DFT results

Hf₂PdC in Cmcm by BEEF-vdW -> density of states within about 0.2 eV of the Fermi level 0.590 states/eV per atom
NbCo4Ti5 in P4/mmm, at 9 GPa by HSE06 -> density of states within about 0.2 eV of the Fermi level 0.374 states/eV per atom, spin polarisation near the Fermi level 20.06 %, largest spin moment on one atom 1.613 μB
WAs2 in C2/m, +1.2% biaxial strain in the (100) plane by HSE06 -> density of states within about 0.2 eV of the Fermi level 0.242 states/eV per atom
VCu2Ge in I4/mmm, +2% uniaxial strain along [110], other dimensions held by PBEsol -> density of states within about 0.2 eV of the Fermi level 0.856 states/eV per atom, mean Fermi velocity 3.245 10⁵ m/s, energy relative to the unstrained cell 4.586 meV/atom, uniaxial stress, positive in tension 5.903 GPa
Sc₂FeCuCo₄C₂ in I4/mmm, 2 GPa by AM05 -> density of states within about 0.2 eV of the Fermi level 0.583 states/eV per atom
CaAg₂Ge₂ in I4/mmm, at the lattice parameters of CaNi₂Ge₂ by LAK -> density of states within about 0.2 eV of the Fermi level 0.231 states/eV per atom
Ti₂Cu₃Ga in R-3m by HSE06 -> density of states within about 0.2 eV of the Fermi level 0.391 states/eV per atom, spin polarisation near the Fermi level -16.33 %, largest spin moment on one atom 1.313 μB
Hf₃Se₄Te₂ in C2/m, -3% equibiaxial strain in (100) by r2SCAN+D3(BJ) -> density of states within about 0.2 eV of the Fermi level 0.108 states/eV per atom, energy relative to the unstrained cell 12.20 meV/atom, mean in-plane stress, positive in tension -2.227 GPa